Compound, Symmetry, Method, Result
HfZrAuZn, P4/nmm, DFT-r2SCAN, unit cell volume (8 atoms) 154.1 Å³; volume per atom 19.26 Å³
Ru₃Ge, P6₃/mmc, DFT-HSE06, unit cell volume 108.0 Å³; number of atoms in the cell 8; volume per atom 13.50 Å³
double perovskite Ca₂ZnWO₆, -, r2SCAN+rVV10, unit cell volume (Z = 2) 230.6 Å³
Hf₄Zr₆Ga₃Sb₃, P6̄2m, DFT-r2SCAN, unit cell volume 336.3 Å³; number of atoms in the cell 16
In₂SeS, R3m, PET-OMAD-S+D3(BJ) (machine-learned potential), "unit cell volume (hexagonal axes, 12 atoms) 311.3 Å³"
La₈P₂Te₄SeS, C2/m, DFT-PBEsol, unit cell volume 937.8 Å³; number of atoms in the cell 32
hcp Mg, P6₃/mmc, BLYP, unit cell volume (2 atoms) 46.33 Å³
MgCa4O5, I4/m, DFT-PBEsol, unit cell volume (Z = 2) 255.4 Å³; volume per atom 12.77 Å³
WCrS₄, P6̄m2, rVV10, unit cell volume 106.2 Å³; number of formula units Z 1; volume per atom 17.70 Å³
YNiBeSi₂, I4̄m2, DFT-r2SCAN, unit cell volume (10 atoms) 145.2 Å³
ScZr₂Ru₅Si₂, P4/mbm, DFT-r2SCAN, unit cell volume (20 atoms) 311.4 Å³; volume per atom 15.57 Å³
CaRu2Ge2, I4/mmm, DFT-r2SCAN, unit cell volume 180.5 Å³; number of formula units Z 2; volume per atom 18.05 Å³
AuAg, P3̄m1, DFT-PBEsol, unit cell volume 67.40 Å³; number of formula units Z 2
CdHg2Zn2Te5, R3m, DFT-r2SCAN, unit cell volume (hexagonal axes) 977.5 Å³; number of formula units Z 3
Cu₂HgPbS₂Te₂, Fmm2, HISS, unit cell volume 835.3 Å³; number of formula units Z 4
Sc2Ge2Te5, P-3m1, rev-vdW-DF2, unit cell volume (9 atoms) 256.8 Å³
HfN, P6₃/mmc, DFT (LDA), unit cell volume 44.64 Å³; number of atoms in the cell 4
Pb₄Se₃S₅, Cm, DFT-PBEsol, unit cell volume 634.2 Å³; number of atoms in the cell 24
MnP-type IrSi, Pnma, DFT-PBE, unit cell volume 115.1 Å³; number of atoms in the cell 8
PaCF, R3̄m, DFT-r2SCAN, unit cell volume (hexagonal axes) 265.3 Å³; number of formula units Z 6; volume per atom 14.74 Å³
PbCd₃SSe₃, Pmm2, BLYP, unit cell volume 260.8 Å³; number of atoms in the cell 8
MoWO₆, P4mm, DFT-r2SCAN, unit cell volume 112.5 Å³; number of formula units Z 1
SnGeSe₂, Imma, OFR2, unit cell volume (32 atoms) 769.0 Å³
PbO₂, Pnnm, DFT-PBEsol, unit cell volume 85.10 Å³; number of formula units Z 2; volume per atom 14.18 Å³